First-principles data

MoCr4Ga (space group F-43m, no. 216)
functional: DFT-HSE06
unit cell volume: 297.9 Å³
number of atoms in the cell: 24

B2 YZn (space group Pm-3m, no. 221)
functional: DFT-PBEsol
unit-cell volume (2 atoms): 43.53 Å³

ZrTa2C3 (space group Immm)
functional: DFT-PBE
unit cell volume: 140.7 Å³
number of atoms in the cell: 12

La4In2O (space group I4/mmm, no. 139)
functional: MACE-MPA-0 (machine-learned potential)
cell volume V (Z = 2): 412.8 Å³
volume per atom: 29.49 Å³

Au7Cu2 (space group C2/m, no. 12)
functional: EAM (force field)
conventional cell volume: 285.9 Å³
number of atoms in the cell: 18
volume per atom: 15.88 Å³

CaThSi3 (space group Cmcm)
functional: r2SCAN+rVV10
unit cell volume (Z = 4): 427.4 Å³

CaPdH4 (space group Immm, no. 71)
functional: TPSS
unit-cell volume (Z = 2): 127.2 Å³
volume per atom: 10.60 Å³

In2O3 (space group C2/m, no. 12)
functional: DFT-r2SCAN
cell volume (Z = 4): 264.0 Å³

CrTa2Se4 (space group C2/m, no. 12)
functional: DFT-r2SCAN
volume of the conventional unit cell (Z = 2): 277.3 Å³

Ti6InSn (space group P-6m2)
functional: r2SCAN+SOC
unit cell volume (Z = 1): 143.1 Å³
volume per atom: 17.88 Å³

YScO2S (space group P4mm, no. 99)
functional: PET-OMat-S (machine-learned potential)
unit cell volume: 86.40 Å³
number of atoms in the cell: 5

NbMo2 (space group Fmmm, no. 69)
functional: DFT-PBEsol
unit cell volume (12 atoms): 191.7 Å³